Simulation summary

We ran r2SCAN on F on O's site next to Nb on Hf's site in monoclinic HfO2 (P21/c) and found that its E_rel (lowest found at r = 4.87 Å, q = +2, zero at the nearest pair) is -0.19 eV and its E_rel (lowest found at r = 4.98 Å, q = +2, zero at the nearest pair) is -0.18 eV.

We ran r2SCAN on an Y atom occupying a Ti lattice site neighboring a N atom occupying an O lattice site in anatase titanium(IV) oxide and found that its E_rel (lowest found at r = 3.87 Å, q = -2, zero at the nearest pair) is -0.36 eV, its E_rel (lowest found at r = 4.24 Å, q = -2, zero at the nearest pair) is -0.38 eV and its E_rel (lowest found at r = 4.27 Å, q = -2, zero at the nearest pair) is -0.37 eV.

We ran r2SCAN on an Al atom occupying a Mg lattice site neighboring an Al atom occupying a Mg lattice site in MgO (magnesium monoxide) and found that its E_rel (lowest found at r = 4.21 Å, q = +2, zero at the nearest pair) is 0.07 eV.

When a N atom occupying an O lattice site neighboring a Mg atom occupying a Sc lattice site in cubic scandium sesquioxide is calculated with r2SCAN, the E_rel (lowest found at r = 3.87 Å, q = -2, zero at the nearest pair) is -0.36 eV, the E_rel (lowest found at r = 4.0 Å, q = -2, zero at the nearest pair) is -0.34 eV and the E_rel (lowest found at r = 4.41 Å, q = -2, zero at the nearest pair) is -0.35 eV.

When F on O's site next to Nb on Zr's site in monoclinic ZrO2 (P21/c) is calculated with r2SCAN, the E_rel (lowest found at r = 3.61 Å, q = +2, zero at the nearest pair) is -0.16 eV, the E_rel (lowest found at r = 3.75 Å, q = +2, zero at the nearest pair) is -0.15 eV, the E_rel (lowest found at r = 3.96 Å, q = +2, zero at the nearest pair) is -0.11 eV, the E_rel (lowest found at r = 4.31 Å, q = +2, zero at the nearest pair) is -0.18 eV, the E_rel (lowest found at r = 4.57 Å, q = +2, zero at the nearest pair) is -0.15 eV and the E_rel (lowest found at r = 4.81 Å, q = +2, zero at the nearest pair) is -0.16 eV.

We ran r2SCAN on a S atom occupying an O lattice site neighboring an In atom occupying a Ga lattice site in β-gallium sesquioxide (#12) and found that its E_rel (lowest found at r = 3.53 Å, q = 0, zero at the nearest pair) is -0.20 eV, its E_rel (lowest found at r = 3.65 Å, q = 0, zero at the nearest pair) is -0.26 eV and its E_rel (lowest found at r = 4.4 Å, q = 0, zero at the nearest pair) is 0.00 eV.

When O on C's site next to a vacancy of C in 4H-SiC (P63mc) is calculated with r2SCAN, the E_rel (lowest found at r = 4.35 Å, q = +2, zero at the nearest pair) is 1.19 eV and the E_rel (lowest found at r = 4.36 Å, q = +2, zero at the nearest pair) is 1.20 eV.

When a Zr atom occupying an Y lattice site neighboring a F atom occupying an O lattice site in cubic yttrium sesquioxide (#206) is calculated with r2SCAN, the E_rel (lowest found at r = 4.97 Å, q = +2, zero at the nearest pair) is -0.17 eV and the E_rel (lowest found at r = 5.23 Å, q = +2, zero at the nearest pair) is -0.14 eV.